Calculated properties

IrSb2 (iridium antimonide) in P-1; r2SCAN+D4; cell volume V 281.5 Å³; number of atoms in the cell 12
WMn5 intermetallic in F-43m; r2SCAN; unit cell volume (24 atoms) 307.2 Å³; volume per atom 12.80 Å³
Co2Al5 intermetallic in P6_3/mmc; r2SCAN; volume of the conventional unit cell 376.0 Å³; number of atoms in the cell 28; volume per atom 13.43 Å³
AuSeH in P-1; rev-vdW-DF2; unit cell volume 131.9 Å³; number of formula units Z 2
AgCa2GaTe4 in I-42m; r2SCAN; unit cell volume 596.8 Å³; number of atoms in the cell 16
MgZr5Cu2 intermetallic in P4/mmm; r2SCAN; unit cell volume 159.9 Å³; number of formula units Z 1
Mn2PtPd intermetallic in Pmmm; PET-OMat-S (machine-learned potential) (remark: doubtful: it relaxed to a cell whose proportions differ from the given one's by over 8%); volume of the unit cell 60.41 Å³; number of formula units Z 1
PbCuIrO5 (lead copper iridium oxide) in C2/c; r2SCAN; volume of the unit cell (Z = 4) 417.6 Å³
Zn6MgS6Se in R3m; PBEsol; conventional cell volume (hexagonal axes) 844.4 Å³; number of formula units Z 3
Sc4Zr2Cu8Be12Zn3 in I4/mmm; LDA; unit cell volume 684.4 Å³; number of atoms in the cell 58
fluorite-type BaCl2; PBE; volume of the unit cell (12 atoms) 403.8 Å³
Mg2RuGa intermetallic in P6_3/mmc; r2SCAN; conventional cell volume (Z = 2) 140.1 Å³